At the DFT (r2SCAN) level, germylrubidium (RbGeH3) in R3m, #160 shows a longitudinal sound velocity along the fastest direction of 3.23 km/s and a minimum acoustic velocity v_min over all propagation directions of 0.35 km/s.